Calculations on CrTiAsO6 in P-31c, no. 163 with r2SCAN+U yield a S_vib(50 K) of 2.7 J/(mol K), a S_vib(100 K) of 18.9 J/(mol K), a S_vib(200 K) of 71.1 J/(mol K), a S_vib(298 K) of 125.1 J/(mol K), a S_vib(600 K) of 252.9 J/(mol K) and a S_vib(1000 K) of 360.9 J/(mol K).
With r2SCAN+rVV10, we obtain for Bi2GeSe4 in R-3m a S_vib(50 K) of 61.6 J/(mol K), a S_vib(100 K) of 145.6 J/(mol K), a S_vib(200 K) of 254.1 J/(mol K), a S_vib(298 K) of 321.3 J/(mol K), a S_vib(600 K) of 442.4 J/(mol K) and a S_vib(1000 K) of 531.3 J/(mol K).
With r2SCAN meta-GGA, we obtain for SrYO(BO3) in Pnma a S_vib(50 K) of 8.4 J/(mol K), a S_vib(100 K) of 33.6 J/(mol K), a S_vib(200 K) of 88.2 J/(mol K), a S_vib(298 K) of 133.7 J/(mol K), a S_vib(600 K) of 231.7 J/(mol K) and a S_vib(1000 K) of 314.3 J/(mol K).
Calculations on kaolinite Al2Si2O5(OH)4 with r2SCAN+rVV10 yield a S_vib(50 K) of 7 J/(mol K), a S_vib(100 K) of 34 J/(mol K), a S_vib(200 K) of 112 J/(mol K), a S_vib(298 K) of 194 J/(mol K), a S_vib(600 K) of 396 J/(mol K) and a S_vib(1000 K) of 578 J/(mol K). In the lab, Al2Si2O5(OH)4 (P1) shows a standard entropy of 200.4 J/(mol K) (kaolinite, 298.15 K).